DFT-r2SCAN gives La9YMg2 (space group P4/mmm) a Mg quadrupolar asymmetry parameter ηQ of 0.00.

DFT-r2SCAN gives YPt2GeSi (space group P4/nmm) a Si quadrupolar asymmetry parameter ηQ of 0.00.

r²SCAN+rVV10 predicts that Ag2HgGeTe2Se2 (space group C2) has a Te quadrupolar asymmetry parameter ηQ of 1, a main component Vzz of the EFG tensor at Se of 28.6 ×10²¹ V/m² and a Se quadrupolar asymmetry parameter ηQ of 0.50.

r²SCAN+rVV10 predicts that Ba6RhN (space group C2/m) has a Rh quadrupolar asymmetry parameter ηQ of 0.96 and a N quadrupolar asymmetry parameter ηQ of 0.76.

DFT-r2SCAN predicts that TaPt6Zn (space group P4/mmm) has a Ta quadrupolar asymmetry parameter ηQ of 0.00, a main component Vzz of the EFG tensor at Zn of 1.07 ×10²¹ V/m² and a Zn quadrupolar asymmetry parameter ηQ of 0.00.

DFT-r2SCAN gives BaSr2RhIn (space group P4/mmm) a Rh quadrupolar asymmetry parameter ηQ of 0.00, a main component Vzz of the EFG tensor at In of -26.7 ×10²¹ V/m², an In quadrupolar asymmetry parameter ηQ of 0.00, an absolute value of the nuclear quadrupole coupling constant of indium of 499 MHz and a highest-frequency In NQR line of 83.1 MHz.

DFT-r2SCAN gives ThHg2 (space group P6_3/mmc) a Th quadrupolar asymmetry parameter ηQ of 0.00.

DFT-r2SCAN gives Zr2VZn (space group P4/mmm) a Zn quadrupolar asymmetry parameter ηQ of 0.00, an absolute value of the nuclear quadrupole coupling constant of zinc of 1.71 MHz and a highest-frequency Zn NQR line of 0.514 MHz.